Within r²SCAN, intrinsic part, bands filled at 300 K, Hf2N (space group P-3m1) is found to have a σ_SH (r2SCAN) of -194 ħ/e S/cm and a collinear spin Hall conductivity from r2SCAN with spins parallel to the spin current of 67 ħ/e S/cm.